* InPTe glass (atomic ratio In:P:Te = 16:12:72): r²SCAN+rVV10 (remark: a learned potential made the glass) constant-volume specific heat (harmonic approximation, 500 K) 0.216 J/(g K), constant-volume specific heat (harmonic approximation, 600 K) 0.217 J/(g K)
* trigonal K₂NaTa₃O₉ (P3̄m1, No. 164), (0001) plane strained biaxially by -2.4%: HSE06 (0001) out-of-plane strain 2.108 %
* rhombohedral MgIn₄Sb₄S (R3m, No. 160): PET-OMat-S (machine-learned potential) min. optical phonon freq. at Γ (imag. as negative) 21.33 cm^-1
* rhombohedral Li₃InU₃Se₈ (R3̄m, No. 166): r²SCAN mean Bader atomic volume of lithium 4.1 Å³, mean Bader atomic volume of indium 17.1 Å³, mean Bader atomic volume of uranium 21.8 Å³, mean Bader atomic volume of selenium 35.6 Å³
* calcite-type GaBO3 (R-3c): r²SCANh calculated Eg 6.14 eV
* Tb(HCO2)3 (R3m): r²SCAN principal EFG component Vzz at the H site 2.38 ×10²¹ V/m², η of the EFG at H 0.06, magnitude of CQ(H) 0.165 MHz, highest H NQR frequency 0.126 MHz, principal EFG component Vzz at the C site 4.53 ×10²¹ V/m², η of the EFG at C 0.66
* monoclinic NiSbP (P2₁/c, No. 14): r²SCAN 3d orbital population per Ni atom (occupied states) 8.8, mean energy of the filled nickel 3d states measured from the Fermi level -2.94 eV, 5s orbital population per Sb atom (occupied states) 1.7, mean energy of the filled antimony 5s states measured from the Fermi level -9.61 eV, 5p orbital population per Sb atom (occupied states) 3.2, mean energy of the filled antimony 5p states measured from the Fermi level -3.86 eV
* rhombohedral Sc₈P₃OS₃ (R3̄m, No. 166): r²SCAN C_abs/V of a small sphere in water (400–700 nm) 23 μm²/μm³, C_abs/V of a small sphere in water (700–1350 nm) 12 μm²/μm³
* cubic MoCrMnGa (F4̄3m, No. 216): r²SCAN + SOC molybdenum orbital moment m_orb for S ∥ a -0.007 μB, chromium orbital moment m_orb for S ∥ a -0.027 μB, manganese orbital moment m_orb for S ∥ a 0.003 μB
* tetragonal Y₈GaGe₅ (I4̄, No. 82): r²SCAN reflectivity at 450 nm 38 %, reflectivity at 550 nm 45 %, reflectivity at 633 nm 46 %, reflectivity at 650 nm 47 %
* tetragonal NaLiIn₂Te₄ (I4̄, No. 82): r²SCAN+rVV10 DOS effective mass md* of the conduction band 0.25 m_e, electron effective density of states (Nc) at 300 K 3.2e+18 cm⁻³, energy separation to the next conduction band 0.90 eV, hole effective mass mp* 0.84 m_e, hole density-of-states effective mass 0.89 m_e, effective density of states in the valence band at 300 K 2.1e+19 cm⁻³
* orthorhombic KPbGaTe₃ (Cmcm, No. 63): r²SCAN+rVV10 Ga 4s-band center vs. VBM (occupied states) -6.97 eV, 4p orbital population per Ga atom (occupied states) 1.9, 5s orbital population per Te atom (occupied states) 1.7, Te 5s-band center vs. VBM (occupied states) -10.83 eV, 5p orbital population per Te atom (occupied states) 4.5, Te 5p-band center vs. VBM (occupied states) -2.19 eV